Computed values

At the r2SCAN level, a self-trapped hole in Ca5Ge3O11 in P-1, No. 2 shows a stabilisation energy of the self-trapped state of 1.06 eV, an energy level above the valence band maximum of 2.72 eV, an energy cost of the lattice distortion of 1.66 eV and a hopping energy barrier E_hop of 0.52 eV.
According to r2SCAN with spin–orbit coupling, electrons in AgAlGe2O6 in C2/c, No. 15 has a S (900 K, doping 1e+18 cm⁻³) of -524 μV K⁻¹, a S (900 K, doping 1e+19 cm⁻³) of -327 μV K⁻¹ and a S (900 K, doping 1e+20 cm⁻³) of -147 μV K⁻¹.
At the r2SCAN+U level, the Ni37Os2O40 (001) surface in P-1, No. 2 (on: cation) shows a cation-site CO adsorption energy of -3.61 eV.
According to r2SCAN, Sc2(CO3)3 in I2_13, No. 199 has an average volume of scandium atoms by Bader partitioning of 8.9 Å^3, an average volume of carbon atoms by Bader partitioning of 3.2 Å^3 and an average volume of oxygen atoms by Bader partitioning of 14.6 Å^3.
According to r2SCAN, CsKAuH3 in P6_3/mmc, No. 194 has an E_above_hull of 45 meV per atom, a cohesion energy of 2.27 eV atom⁻¹, a density ρ of 4.56 g cm⁻³ and a formation enthalpy with spin-orbit coupling of -0.277 eV atom⁻¹.
According to r2SCAN, HoNi4B in P6/mmm has a nearest-neighbour Ni–B distance of 2.02 Å, a closest Ni–Ni contact distance of 2.46 Å, a nearest-neighbour Ho–B distance of 2.84 Å and a nearest-neighbour Ho–Ni distance of 2.84 Å.
According to HSE06, Ba2LaRuO6 in P-1, No. 2 (+1% biaxial strain in the (100) plane) (remark: not the ground state) has a lowest zone-center optical phonon frequency (negative if imaginary) of 47.75 cm⁻¹.
According to r2SCAN+rVV10, Cu4ZrTe4 in I-42m, No. 121 (at 300 K) has a 50% thermal conductivity accumulation frequency at 100 nm grain size of 42 cm⁻¹ and a 90% thermal conductivity accumulation frequency at 100 nm grain size of 78 cm⁻¹.
At the r2SCAN level, a neutral Te-on-Pb antisite defect in Pb2CdTe3 in Immm, No. 71 (30-atom cell) shows a theoretical E_LUMO − E_HOMO of 0.000 eV.
According to GAM, the (100) surface of Ti4TaN4 in I4/m (6.6 Å film) (remark: doubtful: it includes the strain energy of another functional's geometry) has a surface energy σ of 2.09 J/m2.
According to r2SCAN, In2CdTe2 in P21/m has an average volume per atom of 31.4 Å³/atom.
At the PBE0 level, the F-vacancy pair (F_{O}–Vac_{O}) in β-Ga2O3 shows a (+3/+1) defect level above the top of the valence band of 2.62 eV.